DFT results

According to r²SCAN+rVV10, Rb2LiGdBr6 in Fm-3m has a μ_0M_s of 0.25 T. According to r²SCAN, CaZrTiIr2 in I-4m2, no. 119 has an absolute value of the nuclear quadrupole coupling constant of zirconium of 35.5 MHz, a highest zero-field quadrupole resonance frequency of the Zr nuclei of 10.7 MHz, a main component V_zz of the EFG tensor at Ti of 3.04 ×10²¹ V/m², a (V_xx − V_yy)/V_zz at the Ti site of 0.00, an absolute value of the nuclear quadrupole coupling constant of titanium of 18.1 MHz and a highest zero-field quadrupole resonance frequency of the Ti nuclei of 3.89 MHz. At the HSE06 + spin-orbit coupling level, holes in Ba2ZnO3 in C2/c (remark: The holes are so heavy that they may hop rather than move in bands, which the calculation assumes) shows a Seebeck coefficient at 900 K and a carrier concentration of 1e+18 cm⁻³ of 873 μV/K, a Seebeck coefficient at 900 K and a carrier concentration of 1e+19 cm⁻³ of 674 μV/K, a Seebeck coefficient at 900 K and a carrier concentration of 1e+20 cm⁻³ of 476 μV/K and a Seebeck coefficient at 900 K and a carrier concentration of 1e+21 cm⁻³ of 279 μV/K. According to PBEsol, ScBiO3 in Cc has a heat of formation of -2.42 eV atom⁻¹. At the r²SCAN level, ScZrPd3 in C2/m, no. 12 shows a ρλ product along the least favorable axis of 24.3 ×10⁻¹⁶ Ω m². According to evGW@r²SCAN, rock salt MgSe (shear strain of +1.8% between the [110] and [001] directions) has a computed energy gap of 3.35 eV. As measured, unstrained MgSe (zinc blende, F-43m) has a band gap of 4.05 eV (300 K). At the r²SCAN level, TiNi4Zn3 in Pmma, no. 51 shows a PDOS(E_F) of titanium 3d orbitals per eV per atom of Ti of 0.73, a PDOS(E_F) of nickel 3d orbitals per eV per atom of Ni of 0.35 and a PDOS(E_F) of zinc 3d orbitals per eV per atom of Zn of 0.009. According to PBEsol, BaSr2Sb2 in P-3m1, no. 164 has a Debye temperature from elastic constants of 173.7 K. At the r²SCAN level, Y4HfP5 in I4/mmm shows an imaginary part of the dielectric constant due to interband transitions at 3 eV of 9.5 and an imaginary part of the dielectric constant due to interband transitions at 5 eV of 8.5. According to r²SCAN+rVV10, Cs2AuCl5 in I4mm, no. 107 has a convex hull distance ΔE_hull of 24 meV per atom, a cohesive energy E_c of 2.96 eV atom⁻¹, a volumetric mass density of 4.09 g cm⁻³ and a formation energy with SOC of -1.474 eV atom⁻¹. At the r²SCAN+rVV10 level, HgHfS2 in P3m1, no. 156 shows a nearest-neighbour Hf–S distance of 2.53 Å and a nearest-neighbour Hg–S distance of 3.29 Å. At the vdW-DF3-opt2 level, Li3YAs2 in P-3m1 shows a computed energy gap of 0.18 eV. According to r²SCAN+rVV10, SrGaAs in Pnma (at 300 K) (remark: metallic, and in good metals electrons carry most of the heat; the lattice part leaves out scattering by electrons, so may be too high) has a phononic part of the thermal conductivity of 3.2 W m⁻¹ K⁻¹, a lattice contribution to thermal conductivity in the isotopically pure limit of 3.2 W m⁻¹ K⁻¹, a lattice thermal conductivity including grain-boundary scattering (100 nm grains) of 2.3 W m⁻¹ K⁻¹, a lattice component of thermal diffusivity of 2.0 mm²/s, an isochoric heat capacity Cv of 1.56 MJ/(m³ K) and an anharmonic phonon line width in % of frequency (heat-capacity-weighted average) of 1.7. At the r²SCAN level, BaB2Se6 in Cmce (at 300 K) shows a phononic part of the thermal conductivity of 0.47 W m⁻¹ K⁻¹, a lattice contribution to thermal conductivity in the isotopically pure limit of 0.49 W m⁻¹ K⁻¹, a lattice thermal conductivity including grain-boundary scattering (100 nm grains) of 0.45 W m⁻¹ K⁻¹, a lattice component of thermal diffusivity of 0.34 mm²/s, an isochoric heat capacity Cv of 1.39 MJ/(m³ K) and an anharmonic phonon line width in % of frequency (heat-capacity-weighted average) of 7.1. According to r²SCAN, KAg3S2 in Fd-3m, no. 227 has an occupation n_3p per K atom of 6.0, a mean energy of the filled potassium 3p states measured from the valence band edge of -13.21 eV, an occupation n_4d per Ag atom of 9.8, a mean energy of the filled silver 4d states measured from the valence band edge of -3.53 eV, an occupation n_3p per S atom of 5.0 and a mean energy of the filled sulfur 3p states measured from the valence band edge of -2.33 eV. According to r²SCAN+rVV10, the Sr2ZnN2(001)/SrH2(001) interface, fit 2 has a separation work of 0.896 J/m2, a shortest interfacial contact distance of 2.40 Å and an interface dipole potential of -0.903 eV. According to r²SCAN, HgMg3TeSe3 in R3m, no. 160 has a volumetric mass density of 4.610 g cm⁻³, an avg. NN distance r_NN of 2.625 Å, an a-axis length of 8.675 Å, a unit cell dimension c of 10.58 Å, a mean Se–neighbor distance (4 nearest neighbors) of 2.621 Å and a mean Te–neighbor distance (4 nearest neighbors) of 2.758 Å. According to r²SCAN, Al as a dilute alloying solute in Sr2CuMnO3S in P4/nmm, no. 129 (remark: it replaces Mn) has an enthalpy of solution at saturation of 0.13 eV and a volume difference relative to the pure host of -4.4 Å³ per solute atom. At the r²SCAN level, BaCuSi2P3 in P21/m, no. 11 shows a bulk modulus divided by modulus of rigidity of 1.55, a longitudinal speed of sound of 4.51 km/s, a transverse wave speed c_T of 2.66 km/s, an average speed of sound of 2.95 km/s, a Debye temperature of 314 K and a minimum lattice thermal conductivity of 0.70 W m⁻¹ K⁻¹. According to rev-vdW-DF2+SOC, ZrMn2Zn3 in P4/mmm, no. 123 (remark: not the ground state) has a computed energy gap of 0.00 eV. At the RPA+ on r²SCAN's orbitals level, Br_i migration in AlN (wurtzite, singly positive) (remark: In r2SCAN another form that isn't compact lies up to 0.2 eV below the one that the barrier counts from; this method missed its lab check) shows an E_m (3D) of 1.65 eV. At the r²SCAN and r²SCAN+rVV10 level, GeS2 in P42/nmc, no. 137 shows an optical permittivity ε_opt of 5.63, an ε_ionic of 2.88, a refractive index n of 2.37, an optical birefringence of 0.229, a normal-incidence reflectivity from ε_∞ of 0.166 and an electronic polarizability of 9.63 Å³ per formula unit. Experiment gives GeS2 (amorphous) a refractive index of 2.2 (at 589 nm). According to PET-OMAD-S (machine-learned potential), ZnNbF6 in P312, no. 149 ((0001) biaxial strain, ε_∥ = +2.4%, ε_⊥ = 0) has a minimum optical phonon frequency ω_min at the Γ point (imaginary modes negative) of 101.4 1/cm. At the PBEsol level, CoPd2Cu4 in R3m, no. 160 shows a heat of formation of 0.03 eV atom⁻¹.